Simulation summary

trigonal Gd2InPd6 (No. 164)
functional: r²SCAN
remark: another spin order may be lower
net magnetic moment per formula unit: 14.39 μB